formula; space group; system; functional; remark; result; lab value
Cu2PtGa; No. 11; -; r2SCAN meta-GGA; -; "field gradient Vzz (Ga) -5.52 ×10²¹ V/m²; field gradient's asymmetry (Ga) 0.93; quadrupole coupling size (Ga) 22.8 MHz; highest NQR line (Ga) 13.0 MHz"; -
CuAl2S4; No. 121; -; r2SCAN meta-GGA; -; "site moments (Cu) 0.34 μB; site moments (S) 0.11 μB"; -
HgZn3S2Te2; No. 160; -; Stillinger-Weber (force field); -; lowest optical phonon at the zone centre (negative if imaginary) 36.43 cm⁻¹; -
rhombohedral Al2O3 (01-12) grown on tetragonal CuGaSe2 (101); -; -; r2SCAN+rVV10; -; "work of separation 0.445 J/m²; shortest distance across 1.92 Å; interface dipole -0.529 eV"; -
BaAu2GaGe; P4/nmm; -; r2SCAN meta-GGA; -; "shear modulus 29.5 GPa; Young's modulus 77.9 GPa; Poisson ratio 0.32; density 9.86 g/cm³; hydrostatic bulk modulus 72.6 GPa; universal anisotropy index 0.59"; -
BaBiO2(NO3); No. 8; electrons; HSE06+SOC; -; "Seebeck coefficient at 600 K (doping 1e+18 per cm³) -699 μV/K; Seebeck coefficient at 600 K (doping 1e+19 per cm³) -501 μV/K; Seebeck coefficient at 600 K (doping 1e+20 per cm³) -304 μV/K; Seebeck coefficient at 600 K (doping 1e+21 per cm³) -114 μV/K"; -
Hf4ZnSn; No. 129; 2:2 superlattice; GGA-PBEsol; -; formation energy -0.21 eV/atom; -
ScCu on diamond(111); -; -; r2SCAN meta-GGA; -; interface energy 1.54 J/m²; -
Rb2SnCl4F2; No. 12; -; r2SCAN+rVV10; -; electron effective mass 0.90 m_e; -
Tl2TiI2Br4; No. 139; -; r2SCAN+rVV10; -; "band centre from the valence band top (filled shells, I 5p) -1.58 eV; electrons per atom (filled shells, Br 4p) 5.3; band centre from the valence band top (filled shells, Br 4p) -2.16 eV"; -
CrNi2In; No. 221; -; MACE-MPA-0 (machine-learned potential); -; "longitudinal speed of sound in a polycrystal 4.783 km/s; transverse speed of sound in a polycrystal 2.320 km/s; elastic Debye temperature 321.1 K"; -
Li2LaNpTe4; P2/m; -; r2SCAN+rVV10; -; "electron mass (at 8° from c) 0.40 m_e; electron mass (along b) 0.49 m_e; electron mass (at 8° from the normal to the bc plane) 0.50 m_e"; -
Sr3Te2S; No. 139; -; r2SCAN+rVV10; -; "nearest neighbours (Sr–S) 3.03 Å; nearest neighbours (Sr–Te) 3.24 Å"; -
Lu2GeO5; No. 62; -; r2SCAN meta-GGA; -; "rms displacement at 298 K (O, a) 0.075 Å; rms displacement at 298 K (O, b) 0.069 Å; rms displacement at 298 K (O, c) 0.076 Å"; -
PbMnTeO6; No. 149; -; r2SCAN+U; -; volume 13.6 Å³/atom; -
Zr2Au6In; No. 12; -; r2SCAN meta-GGA; -; "shear modulus 35.7 GPa; Young's modulus 99.0 GPa; Poisson ratio 0.39; density 14.5 g/cm³; hydrostatic bulk modulus 143 GPa; universal anisotropy index 3.0"; -
Ba2AmTiO6; No. 225; -; r2SCAN meta-GGA; -; "electron density of states mass 15 m_e; effective density of conduction states at 300 K 1.4e+21 per cm³; distance to the next conduction band of its spin 0.00 eV; hole mass 3.3 m_e; hole density of states mass 4.4 m_e; effective density of valence states at 300 K 2.3e+20 per cm³"; -
film of orthorhombic PtSi (011) on cubic Si (111); -; -; r2SCAN+rVV10 with HSE06 band edges; this method failed a lab check: a barrier's change between two metals on one substrate; "electron barrier 0.840 eV; hole barrier 0.276 eV"; PtSi on Si: Schottky barrier for electrons 880 meV (n-type Si), Schottky barrier for holes 0.25 eV ((001) face, p-type, laterally homogeneous contact, from I/V barrier versus ideality factor)
CrSnO4; No. 12; -; HSE06 hybrid DFT; -; theoretical band gap 1.91 eV; -
NaSmS2; R-3m; -; r2SCAN meta-GGA; -; static dielectric constant 13.7; -
NbCo; No. 63; -; r2SCAN meta-GGA; -; "colour CIELAB (L*) 81; colour CIELAB (a*) 1; colour CIELAB (b*) 0.00; colour CIELAB (C*) 1"; -
C18H6Mn3O12; No. 14; -; r2SCAN+rVV10; -; "other spins edge below the valence band top 0.68 eV; other spins edge above the conduction band bottom 0.10 eV"; -
Ca2LaTaO6; No. 12; -; HSE06 hybrid DFT; -; mean distance from the Ca site to its 5 nearest neighbours 2.387 Å; -
Sr2CdP2; No. 36; -; r2SCAN+SOC; -; "valence spin splitting 0.00 meV; conduction spin splitting 0.00 meV"; -
tetragonal Nb5Si3 (110) grown on rhombohedral MoB2 (10-11); -; -; r2SCAN+rVV10; -; "work of separation 4.76 J/m²; shortest distance across 2.15 Å; contact potential -1.05 eV"; -
CH4N2Se; P21/c; on the lattice of CH4N2S; SCAN0; -; theoretical band gap 5.78 eV; -
Rb2HgI2Cl2; P21/m; -; r2SCAN+rVV10; -; volume 36.2 Å³/atom; -
Ca2Pd3As5; Ibam; -; r2SCAN meta-GGA; -; states at the Fermi level 0.40 per eV per atom; -
amorphous La0.7Ga0.3O1.5/4H-SiC interface; -; -; r2SCAN with hybrid band edges; "a learned potential made the glass; this method failed a lab check: barrier for electrons"; electron barrier 0.112 eV; -
TlBiSeS; R3m; -; r2SCAN+rVV10; -; "field gradient Vzz (Tl) -6.37 ×10²¹ V/m²; field gradient's asymmetry (Tl) 0.00; field gradient Vzz (Bi) 0.65 ×10²¹ V/m²; field gradient's asymmetry (Bi) 0.00; quadrupole coupling size (Bi) 6.63 MHz; highest NQR line (Bi) 1.11 MHz"; -
amorphous HfO2; -; interstitial Zn, mean over sites; HSE06 hybrid DFT; "this method failed its lab check; a learned potential made the glass"; effective correlation energy U (charge +1) -1.06 eV; -
CaCd2P2; No. 164; -; r2SCAN+SOC; -; "undoped Seebeck coefficient (a, 900 K) -417 μV/K; undoped Seebeck coefficient (c, 900 K) 373 μV/K"; -